DFT results

[GGA-PBEsol] Cu2 Mn1 Te4 Zr1 [Fmm2, #42]: unit-cell volume = 899.7 Å³, number of formula units Z = 4, volume per atom = 28.12 Å³
[vdW-DF3-opt2] KGaS2 [I-42d]: unit-cell volume = 394.2 Å³, number of atoms in the cell = 16
[GGA-PBEsol] O4 Pb1 Zn2 [Cmmm, #65]: unit-cell volume (14 atoms) = 175.6 Å³
[r2SCAN meta-GGA] Ba2HoAsO6 [Fm-3m]: unit-cell volume = 546.4 Å³, number of atoms in the cell = 40
[OFR2] HfSiO4 [I41/amd]: unit-cell volume = 256.4 Å³, number of atoms in the cell = 24
[GGA-PBEsol] Ag2 Au3 Cd3 Pd4 [P3̄m1, #164]: unit-cell volume (Z = 1) = 198.8 Å³
[vdW-DF-cx] As2 S1 Se2 [Cm, #8]: unit-cell volume (Z = 2) = 233.2 Å³
[WC] Al1 Ga1 Sb2 [R3m, #160]: unit-cell volume (hexagonal axes) = 345.8 Å³, number of formula units Z = 3
[GGA-PBE] Co2 Ge8 Ho5 Ni15 [Amm2, #38]: unit-cell volume (60 atoms) = 883.2 Å³
[r2SCAN meta-GGA] As1 Bi1 N2 Sr6 [Fm3̄m, #225]: unit-cell volume (Z = 4) = 1102 Å³, volume per atom = 27.56 Å³
[GGA-PBE] As2 In4 N1 P1 [R3m, #160]: unit-cell volume (hexagonal axes) = 605.6 Å³, number of atoms in the cell = 24
[SevenNet-0 (machine-learned potential)] ZnAl3 [I4/mmm]: unit-cell volume = 130.4 Å³, number of formula units Z = 2, volume per atom = 16.31 Å³
[HSE06 hybrid DFT] Al1 O6 Ta1 Ti1 [P321, #150]: unit-cell volume = 270.8 Å³, number of formula units Z = 3
[r2SCAN meta-GGA] O6 Sb2 W1 [P1̄, #2]: unit-cell volume = 513.4 Å³, number of atoms in the cell = 36
[r2SCAN meta-GGA] Ce1 Cl1 Gd2 O4 [I4̄m2, #119]: unit-cell volume = 301.6 Å³, number of formula units Z = 2
[r2SCAN meta-GGA] HfZrTiN3 [C2/m]: unit-cell volume (24 atoms) = 266.9 Å³